Computed values

Formula; Space group; Functional; Remark; Result
SnZnS₂; P6₃mc; r²SCAN+rVV10; -; "volume of the unit cell (8 atoms) 196.9 Å³; volume per atom 24.61 Å³"
NbFeGa₂; Pbam; r2SCAN; -; "volume of the unit cell (Z = 12) 711.4 Å³; volume per atom 14.82 Å³"
Sc₂Zn₂Sn; C2/m; SCAN; -; "volume of the unit cell 189.8 Å³; number of atoms in the cell 10"
Mg8Ni2In; C2/m; r2SCAN; -; "volume of the unit cell 442.6 Å³; number of atoms in the cell 22"
LiZnHB₂O₅; P1; r2SCAN; -; "volume of the unit cell 98.00 Å³; number of formula units Z 1"
MnCoPt; P3m1; MACE-MPA-0 (machine-learned potential); doubtful; volume of the unit cell (3 atoms) 40.21 Å³
Al₂NbRu₃; P4/mmm; MACE-MPA-0 (machine-learned potential); -; "volume of the unit cell (6 atoms) 87.25 Å³; volume per atom 14.54 Å³"
hercynite (FeAl₂O₄); -; PBE+U; -; volume of the unit cell (Z = 8) 558.9 Å³
Ag₃Sn; Pm3̄m; optB88-vdW; -; "volume of the unit cell 78.37 Å³; number of atoms in the cell 4"
TlCr3O8; C2/m; HSE06; -; "volume of the unit cell 381.4 Å³; number of formula units Z 2; volume per atom 15.89 Å³"
HfTeSe2S2; P-1; rVV10; -; volume of the unit cell (12 atoms) 309.8 Å³
IrAl3; P63/mmc; PBEsol; -; "volume of the unit cell 122.0 Å³; number of formula units Z 2"